Na2TiI6 (P21/c) by r2SCAN+rVV10 => energy above hull (E_hull) 27 meV per atom, E_coh per atom 2.86 eV per atom, crystal density 4.58 g/cc, spin-orbit-corrected formation energy per atom -1.083 eV per atom
Ca4IrPt (C2/c) by r²SCAN => mean Bader atomic volume of calcium 17.2 Å3, mean Bader atomic volume of iridium 39.5 Å3, mean Bader atomic volume of platinum 51.9 Å3
La2S3 (Pnma), F on S's site, site 4c at 0.01 0.25 0.39 by HSE => (+1/0) level relative to the valence band maximum 1.71 eV, (+1/0) level's depth below the conduction band minimum 0.02 eV
Zr6MnBi2 (P-62m) by r²SCAN => magnitude of the Bi quadrupole coupling constant 61.9 MHz, highest ν_NQR(Bi) 10.3 MHz
intermetallic YRhPdAu (Pmmm, orthorhombic) by r²SCAN => L* 78, CIELAB red-green coordinate a* -1, colour coordinate b* -3, CIELAB chroma 3
C12H12CdI2N6 (P-1, triclinic) by r2SCAN+rVV10 shifted to the HSE06 gap => index of refraction at 26° to the a-axis for a wavelength of 589 nm 1.78, refractive index n for 589 nm light polarised at 39° to the c axis 1.94, refractive index for 589 nm light polarised at an angle of 42° to the b-axis 2.55
Au3SbS3 (R3c), interstitial H by r2SCAN with HSE06 band edges => (+1/0) level relative to the valence band maximum 1.46 eV, (+1/0) level's depth below the conduction band minimum 0.55 eV, (0/-1) level relative to the valence band maximum 1.63 eV, (0/-1) level's depth below the conduction band minimum 0.38 eV
thallium tin selenide (TlSnSe3) (P-1, triclinic) by r2SCAN+rVV10 => bulk elastic modulus 23 GPa
ZnAt2 (P-3m1, trigonal) by LDA (VWN) => computed band-gap energy 1.1 eV
Fm-3m TiN(100) on Pnma SrZrO3(010) by r2SCAN+rVV10 (remark: this method failed a lab check: work of separation) => interfacial work of separation 2.31 J/m2
Ru2CoPtAl4 (Cmmm), neutral Ru vacancy, 32-atom cell by HSE => density of states within about 0.4 eV of the Fermi energy 0.235 states/eV per atom, spin polarization near the Fermi level 8.41 %, net magnetic moment of the simulation cell (spin only) 3.748 μB, largest local spin magnetic moment μ_spin 1.551 μB
Ta4CP2 (P-62m, hexagonal) by r²SCAN => average Bader charge of Ta 1.30 e, average Bader charge of C -2.01 e, average Bader charge of P -1.59 e
RbCN (Pmmn) by MACE-MPA-0 (machine-learned potential) (remark: without LO-TO splitting) => highest Γ-point phonon frequency 2133 cm⁻¹
NaTlGeF6 (F-43m, cubic) by GGA-PBEsol => bulk elastic modulus 36 GPa
CuBSe2 (C2/m, monoclinic), at 600 kelvin by r²SCAN => cubic force at classical thermal amplitudes (% of harmonic) 27, off-diagonal contribution to lattice thermal conductivity in percent 20
Al11O15N (P1, triclinic), C(N) defect, at the chemical potential limit most favorable to the defect by r2SCAN with HSE06 band edges => defect formation energy at mid-gap 2.53 eV